Computed values

crystal, symmetry, theory, remark, result
Ta5Ni4Se2, "I4/mmm, #139", r2SCAN+rVV10, -, volume of the conventional unit cell (Z = 2) 350.0 Å³
AlIrO3, "R3m, #160", r2SCAN, -, volume of the conventional unit cell (hexagonal axes) 150.4 Å³; number of atoms in the cell 15; volume per atom 10.03 Å³
ScTlTe3, "Cmc21, #36", r2SCAN+D3(BJ), -, volume of the conventional unit cell 667.4 Å³; number of atoms in the cell 20
PdAs3, "Im-3, #204", r2SCAN+rVV10, -, volume of the conventional unit cell (32 atoms) 649.9 Å³; volume per atom 20.31 Å³
TaWMo2C4, "P-6m2, #187", PET-MAD-S 1.6 (machine-learned potential), -, volume of the conventional unit cell (Z = 1) 98.08 Å³
Eu2BiSb2, "Immm, #71", PBEsol, -, volume of the conventional unit cell (10 atoms) 298.0 Å³
ReTiMo2Te8, "Pmm2, #25", rVV10, -, volume of the conventional unit cell (Z = 1) 321.5 Å³; volume per atom 26.79 Å³
delafossite CuInO2, R-3m, rVV10, -, volume of the conventional unit cell (hexagonal axes) 172.3 Å³; number of atoms in the cell 12; volume per atom 14.36 Å³
TlNO3, "Pnma, #62", r2SCAN+rVV10, -, volume of the conventional unit cell (20 atoms) 316.0 Å³
SnSi7, "R3, #146", MACE-MPA-0 (machine-learned potential), -, volume of the conventional unit cell (hexagonal axes) 477.6 Å³; number of formula units Z 3
Ruddlesden-Popper Sr2HfO4, I4/mmm, PBE, -, volume of the conventional unit cell (Z = 2) 218.1 Å³
NiMnTiO4, "Imma, #74", r2SCAN+U, -, volume of the conventional unit cell (28 atoms) 309.7 Å³
Na4Br3Cl, "Pm-3m, #221", MACE-MPA-0 (machine-learned potential), -, volume of the conventional unit cell 213.0 Å³; number of atoms in the cell 8
hexagonal Pd2Ge, P-62m, PBEsol, -, volume of the conventional unit cell (Z = 3) 132.3 Å³
ScNiSn, "F-43m, #216", vdW-DF3-opt1, -, volume of the conventional unit cell (Z = 4) 224.6 Å³
Zn4SSe3, "P-6m2, #187", LDA, doubtful: it relaxed to a cell whose proportions differ from the given one's by over 8%, volume of the conventional unit cell 168.2 Å³; number of formula units Z 1; volume per atom 21.03 Å³